DFT results

## Cs2RbAuF6 (Fm-3m)
vdW-DF-cx results
remark: doubtful: a missing or small moment may come from starting with too little spin, or none
computed band gap Eg: 0.00 eV